Computed values

crystal; symmetry; functional; result
tetragonal CrNa₂PN₄; I4̄, #82; r²SCAN; "E_above_hull 79 meV atom⁻¹; cohesive energy (E_coh) 4.13 eV atom⁻¹; density of states at the Fermi level 0.05 per eV per atom; Sommerfeld parameter γ from the bare DOS at EF 0.96 mJ/(mol K²); crystallographic density Dx 3.16 g cm⁻³"
cubic GaAgMgY; F4̄3m, #216; r²SCAN; "E_above_hull 50 meV atom⁻¹; cohesive energy (E_coh) 3.32 eV atom⁻¹; density of states at the Fermi level 0.32 per eV per atom; Sommerfeld parameter γ from the bare DOS at EF 2.96 mJ/(mol K²); crystallographic density Dx 5.87 g cm⁻³"
tetragonal Pt₄PdSb₂; P4/mmm, #123; r²SCAN; "E_above_hull 57 meV atom⁻¹; cohesive energy (E_coh) 4.83 eV atom⁻¹; density of states at the Fermi level 0.46 per eV per atom; Sommerfeld parameter γ from the bare DOS at EF 7.56 mJ/(mol K²); crystallographic density Dx 15.15 g cm⁻³; formation energy per atom including spin-orbit coupling -0.230 eV atom⁻¹"
rhombohedral AuPd₃Mg₄; R3̄m, #166; r²SCAN; "E_above_hull 4 meV atom⁻¹; cohesive energy (E_coh) 3.51 eV atom⁻¹; density of states at the Fermi level 0.32 per eV per atom; Sommerfeld parameter γ from the bare DOS at EF 6.00 mJ/(mol K²); crystallographic density Dx 7.89 g cm⁻³; formation energy per atom including spin-orbit coupling -0.689 eV atom⁻¹"
hexagonal AlCuNiHf; P6̄m2, #187; r²SCAN; "E_above_hull 18 meV atom⁻¹; cohesive energy (E_coh) 5.13 eV atom⁻¹; density of states at the Fermi level 0.60 per eV per atom; Sommerfeld parameter γ from the bare DOS at EF 5.64 mJ/(mol K²); crystallographic density Dx 9.33 g cm⁻³; formation energy per atom including spin-orbit coupling -0.507 eV atom⁻¹"
trigonal Fe₅Ge; P3̄m1, #164; r²SCAN; "E_above_hull 7 meV atom⁻¹; cohesive energy (E_coh) 4.59 eV atom⁻¹; density of states at the Fermi level 0.59 per eV per atom; Sommerfeld parameter γ from the bare DOS at EF 8.34 mJ/(mol K²); crystallographic density Dx 8.14 g cm⁻³"
monoclinic Zn₃Ti₄Zr₂N₃; C2/c, #15; r²SCAN; "E_above_hull 0.0 meV atom⁻¹; cohesive energy (E_coh) 5.28 eV atom⁻¹; density of states at the Fermi level 0.45 per eV per atom; Sommerfeld parameter γ from the bare DOS at EF 12.8 mJ/(mol K²); crystallographic density Dx 6.27 g cm⁻³"
tetragonal PtRh₃La₂P₄; P4̄m2, #115; r²SCAN; "E_above_hull 39 meV atom⁻¹; cohesive energy (E_coh) 5.55 eV atom⁻¹; density of states at the Fermi level 0.45 per eV per atom; Sommerfeld parameter γ from the bare DOS at EF 10.6 mJ/(mol K²); crystallographic density Dx 8.74 g cm⁻³; formation energy per atom including spin-orbit coupling -1.201 eV atom⁻¹"
orthorhombic Ba₂SbS₃; Immm, #71; r²SCAN+rVV10; "E_above_hull 94 meV atom⁻¹; cohesive energy (E_coh) 4.42 eV atom⁻¹; density of states at the Fermi level 0.18 per eV per atom; Sommerfeld parameter γ from the bare DOS at EF 2.52 mJ/(mol K²); crystallographic density Dx 4.67 g cm⁻³; formation energy per atom including spin-orbit coupling -1.675 eV atom⁻¹"
monoclinic GaPd₃La₃; C2/m, #12; r²SCAN; "E_above_hull 46 meV atom⁻¹; cohesive energy (E_coh) 4.67 eV atom⁻¹; density of states at the Fermi level 0.78 per eV per atom; Sommerfeld parameter γ from the bare DOS at EF 12.95 mJ/(mol K²); crystallographic density Dx 7.84 g cm⁻³"
monoclinic Sc₆P₂TeSe₃; C2/m, #12; r²SCAN; "E_above_hull 39 meV atom⁻¹; cohesive energy (E_coh) 5.14 eV atom⁻¹; density of states at the Fermi level 0.35 per eV per atom; Sommerfeld parameter γ from the bare DOS at EF 9.8 mJ/(mol K²); crystallographic density Dx 4.64 g cm⁻³; formation energy per atom including spin-orbit coupling -1.736 eV atom⁻¹"
Hf5TiFe6; Immm; r²SCAN; "E_above_hull 73 meV atom⁻¹; cohesive energy (E_coh) 5.50 eV atom⁻¹; density of states at the Fermi level 0.36 per eV per atom; Sommerfeld parameter γ from the bare DOS at EF 10.2 mJ/(mol K²); crystallographic density Dx 11.81 g cm⁻³; formation energy per atom including spin-orbit coupling -0.137 eV atom⁻¹"